First-principles data

Within DFT-r2SCAN, ScIrGa4Al (P4/mmm) is found to have a density of states at the Fermi level with spin-orbit coupling of 0.29 per eV per atom. Within DFT-r2SCAN, InGaS3 (P61, No. 169) is found to have an rms displacement of In along c at 298 K of 0.118 Å, an rms displacement of In perpendicular to c at 298 K of 0.114 Å, an rms displacement of Ga along c at 298 K of 0.105 Å, an rms displacement of Ga perpendicular to c at 298 K of 0.110 Å, an rms displacement of S along c at 298 K of 0.109 Å and an rms displacement of S perpendicular to c at 298 K of 0.112 Å. KNaSnF6 (P312, No. 149) was studied in DFT-HSE06, where its calculated lowest direct band-gap energy E_dir equals 8.006 eV, its G_H equals 10.81 GPa, its isotropic Young's modulus in the Voigt–Reuss–Hill (VRH) scheme equals 27.82 GPa, its C11 equals 45.02 GPa, its C12 equals 21.63 GPa and its C13 equals 13.56 GPa. Within DFT-PBEsol, a (10-10)-oriented ScTiNi surface (P-62m, No. 189) (14.5 Å thick layer) is found to have a work function φ of 3.51 eV. CsKTeO3 (P-3m1, No. 164) was studied in DFT-r2SCAN, where its conduction-band effective mass parallel to the ab plane equals 1.2 mₑ and its conduction-band effective mass along c equals 4.0 mₑ. a (101)-oriented LaNiPN surface (P4/nmm, No. 129) (top layer La, then Ni) was studied in DFT-r2SCAN, where its work function φ equals 2.04 eV. Within r2SCAN+rVV10, Ca2Zn2Sb3 (C2/m, No. 12) is found to have an electron DOS mass m_de of 0.82 mₑ, an effective density of states in the conduction band at 300 K of 1.9e+19 cm⁻³, an energy separation between the two lowest conduction bands of 0.10 eV, an effective mass of holes of 0.30 mₑ, a m_h* (DOS) of 0.72 mₑ and a VB effective density of states at 300 K of 1.5e+19 cm⁻³. Within PET-MAD-S 1.6+D3(BJ) (machine-learned potential), Al4Te2SeS (R3m, No. 160) is found to have a bulk modulus K of 24 GPa.